First-principles data

Sr7V2H2O9 [Immm, #71] | r2SCAN | cell volume V: 573.6 Å³ | number of formula units Z: 2 | volume per atom: 14.34 Å³
Sr2LiAgIn4Si2 [Amm2, #38] | PBEsol | unit cell volume (20 atoms): 466.3 Å³
CdAlBiTe [R3m, #160] | SevenNet-0 (machine-learned potential) | conventional cell volume (hexagonal axes): 420.9 Å³ | number of atoms in the cell: 12
FeNi [Pmmn, #59] | SevenNet-l3i5 (machine-learned potential) (remark: doubtful: it relaxed to a cell whose proportions differ from the given one's by over 8%) | cell volume: 45.26 Å³ | number of formula units Z: 2
lacunar spinel GaMo4S8 [F-43m, #216] | r2SCAN | unit cell volume: 939.6 Å³ | number of formula units Z: 4
Co3Se2S2 [C2/m, #12] | r2SCAN | cell volume V: 222.6 Å³ | number of formula units Z: 2 | volume per atom: 15.90 Å³
Al2SbAs [P-4m2, #115] | LDA | cell volume V: 101.0 Å³ | number of formula units Z: 1
thallium monofluoride (TlF) [Pmmn, #59] | r2SCAN (remark: doubtful: it relaxed to a cell whose proportions differ from the given one's by over 8%) | unit cell volume: 92.20 Å³ | number of formula units Z: 2
TlDyTe4 [P4/nbm, #125] | r2SCAN+rVV10 | cell volume (Z = 2): 392.9 Å³
GaAl4PAs4 [R3m, #160] | PBEsol | cell volume V (hexagonal axes): 670.9 Å³ | number of formula units Z: 3
ordered Cs1.5Rb0.5Se [P-4m2, #115] | r2SCAN | volume of the unit cell (6 atoms): 291.6 Å³ | volume per atom: 48.60 Å³
Fe2MnSi [Fm-3m, #225] | PBEsol | volume of the unit cell (Z = 4): 168.5 Å³ | volume per atom: 10.53 Å³
NbSn2Se6 [C2/m, #12] | rVV10 | conventional cell volume (18 atoms): 470.9 Å³
ordered Ga0.5Al0.5N [Cm, #8] | PBE | volume of the conventional unit cell (24 atoms): 268.6 Å³ | volume per atom: 11.19 Å³
Mo4Se5Te3 [P3m1, #156] | r2SCAN+rVV10 | cell volume: 268.9 Å³ | number of formula units Z: 1
ordered Mg0.5Cd0.5Se [P-4m2, #115] | WC | conventional cell volume (4 atoms): 108.1 Å³ | volume per atom: 27.03 Å³
MgHfN2 [P3m1, #156] | PBEsol | cell volume: 49.30 Å³ | number of formula units Z: 1
ordered CdSe0.5Te0.5 [C2, #5] | PBEsol | unit cell volume (24 atoms): 746.8 Å³ | volume per atom: 31.12 Å³
Ag2GeS3 [Cc, #9] | optPBE-vdW | unit cell volume: 555.6 Å³ | number of formula units Z: 4
Sr4O3 [R-3m] | r2SCAN+rVV10 | unit-cell volume (hexagonal axes, 42 atoms): 880.7 Å³ | volume per atom: 20.97 Å³
NaTl2CdCl5 [Cmc21] | r2SCAN+rVV10 | cell volume (36 atoms): 971.3 Å³ | volume per atom: 26.98 Å³
ordered Al0.5In0.5N [P3m1, #156] | PET-OMAD-S (machine-learned potential) | unit-cell volume (4 atoms): 51.68 Å³
Li3Mn2TaS6 [C2/m, #12] | r2SCAN | conventional cell volume (24 atoms): 410.9 Å³ | volume per atom: 17.12 Å³
D022 titanium trialuminide [I4/mmm, #139] | PW91 | unit cell volume (Z = 2): 127.7 Å³
YRuCu [Imma, #74] | HISS | unit cell volume (12 atoms): 205.3 Å³
Ba3TaRu2O9 [P4/mmm, #123] | r2SCAN (remark: not the ground state) | unit cell volume: 199.2 Å³ | number of atoms in the cell: 15
LaMg2SnGe [I4mm, #107] | r2SCAN | volume of the conventional unit cell: 245.5 Å³ | number of formula units Z: 2 | volume per atom: 24.55 Å³
CuMgMn3O8 [C2/m] | r2SCAN+U | cell volume (Z = 2): 281.6 Å³ | volume per atom: 10.83 Å³
LaZrZnCd [I4/mmm, #139] | r2SCAN | unit cell volume (16 atoms): 380.5 Å³
Pt [Fm-3m] | r2SCAN | cell volume: 61.33 Å³ | number of atoms in the cell: 4 | volume per atom: 15.33 Å³
AuAg2Pd [P-6m2, #187] | AM05 | unit cell volume: 65.18 Å³ | number of atoms in the cell: 4
HfPtGa [P6_3/mmc, #194] | HSE06 | unit cell volume (6 atoms): 101.6 Å³